First-principles data

According to r²SCAN with spin-orbit coupling, trigonal ordered K0.5Li0.5ZnBi [P-3m1] (temperature: 300, doping: 20) has an n-type conductivity mass at 300 K and a doping level of 10²⁰ cm⁻³ of 0.15 m_e, a (S²σ)_max for electron doping (CRTA, τ = 10 fs, T = 300 K) of 11.9 μW/(cm K²), an n-type PF_max (best axis, 300 K, τ = 10 fs) of 17.6 μW/(cm K²), a transport effective mass of holes for p = 10²⁰ cm⁻³ at 300 K of 0.21 m_e, a peak thermoelectric power factor (PF) for holes at 300 K with a constant relaxation time of 10 fs of 26.1 μW/(cm K²) and a p-type PF_max (best axis, 300 K, τ = 10 fs) of 37.6 μW/(cm K²).